First-principles data

The (100) surface of Ag8Mg16Ga7SnPS31 (Cm) was studied in r²SCAN (remark: may be polar), where its surface formation energy equals 0.60 J m-2. PdN2Se (Cmcm) was studied in r2SCAN+rVV10, where its Pd 4d partial density of states at the Fermi level per eV per Pd atom equals 0.31, its N 2p partial density of states at the Fermi level per eV per N atom equals 0.002 and its Se 4p partial density of states at the Fermi level per eV per Se atom equals 0.28. Within HSE06, perovskite KCoF3 is found to have a theoretical smallest direct gap of 5.11 eV. YAsP4 (P21/m) (for T = 600 K) was studied in r²SCAN, where its lattice thermal conductivity along the a axis within a single 100 nm grain equals 2.1 W m-1 K-1, its lattice thermal conductivity along the b axis within a single 100 nm grain equals 3.0 W m-1 K-1 and its c-axis κph within one 100 nm crystallite equals 2.9 W m-1 K-1. HfMo2S8 (P-3m1) was studied in TASK, where its reciprocal of the direction-averaged inverse hole effective mass equals 0.753 m₀. Within PBEsol, AgPt (P4/nmm) is found to have a minimum optical phonon frequency ω_min at the Γ point (imaginary modes negative) of 81.35 cm-1, an ab-plane electron-phonon resistivity at room temperature of 9.258 μΩ-cm, a c-axis electron-phonon resistivity at room temperature of 15.03 μΩ-cm, an electron-phonon mass enhancement parameter λ of 0.364 and an average distance an electron travels between collisions at room temperature of 10.76 nm. LaCoH6 (R-3m) was studied in r²SCAN, where its electric field gradient (EFG) Vzz at lanthanum nuclei equals 6.65 ×10²¹ V/m², its ηQ(La) equals 0.00, its magnitude of CQ(La) equals 33.1 MHz, its highest-frequency La NQR line equals 7.10 MHz, its electric field gradient (EFG) Vzz at cobalt nuclei equals -2.21 ×10²¹ V/m² and its ηQ(Co) equals 0.00. CaMn2Si2 (I4/mmm) was studied in r²SCAN, where its volumetric mass density equals 3.89 g/cm^3, its formation energy with respect to competing phases equals -22 meV per atom, its E_coh per atom equals 4.07 eV per atom and its N(EF) equals 0.33 per eV per atom. Within r2SCAN+rVV10 with HSE06 band edges, S on Bi's site in Bi2Se2S (R3m) (site 3a at 0 0 0.2, in the growth that favours it most) is found to have a defect formation energy of the +1 charge state for EF at the valence band edge of 0.61 eV, a defect formation energy of the 0 charge state for EF at the valence band edge of 1.35 eV and a defect formation energy of the -1 charge state for EF at the valence band edge of 1.66 eV. HfNi4Al3 (P4/mmm) was studied in LDA, where its cell volume per atom equals 12.4 Å3/atom. wulfenite (PbMoO4) was studied in r2SCAN, corrected for spin-orbit coupling, where its heat of formation equals -1.91 eV per atom. Measurements on it find a formation enthalpy of -1051.9 kJ/mol (wulfenite, 298.15 K). Within r²SCAN, Ca2MnGaS5 (Cmc21) is found to have a 11 component of the elastic stiffness tensor in Voigt notation of 128 GPa, a 12 component of the elastic stiffness tensor in Voigt notation of 30.8 GPa, a 13 component of the elastic stiffness tensor in Voigt notation of 26.6 GPa, a 22 component of the elastic stiffness tensor in Voigt notation of 68.1 GPa, a 23 component of the elastic stiffness tensor in Voigt notation of 40.2 GPa and a 33 component of the elastic stiffness tensor in Voigt notation of 75.2 GPa.